At the rVV10 level, UFe2Ge2 in I4/mmm, #139 shows a cell volume V (Z = 2) of 161.4 Å³.
At the r²SCAN+U level, Ba3Ti2Tc2O11 in C2/m, #12 shows a cell volume V of 460.1 Å³ and a number of formula units Z of 2.